Computed values

Calculations on Ti2TaS5 [Aem2, No. 39] with r²SCAN+rVV10 yield a conventional cell volume of 1157 Å³, a number of formula units Z of 8 and a volume per atom of 18.08 Å³.
With PBEsol, we obtain for W2SnGeO8 [Cmm2] a conventional cell volume of 305.5 Å³ and a number of formula units Z of 2.
Calculations on BaSr2Mn2O6 [I4/mmm, No. 139] with PBE+U yield a conventional cell volume (22 atoms) of 326.0 Å³.
Calculations on Fe5CoNi4 [Cmmm, No. 65] with SevenNet-l3i5 (machine-learned potential) yield a conventional cell volume of 225.4 Å³ and a number of formula units Z of 2.
Calculations on SnGeSi8 [R3m, No. 160] with GFN1-xTB (tight binding) yield a conventional cell volume (hexagonal axes, 30 atoms) of 690.6 Å³.
Calculations on titanium monoantimonide [P213, No. 198] with r2SCAN yield a conventional cell volume (8 atoms) of 156.8 Å³.
Calculations on BiCuSn3Se5 [P3m1, No. 156] with HSE06 yield a conventional cell volume of 263.7 Å³ and a number of atoms in the cell of 10.
Calculations on GaSc3N4 [C2/m, No. 12] with SevenNet-l3i5 (machine-learned potential) yield a conventional cell volume of 179.2 Å³ and a number of formula units Z of 2.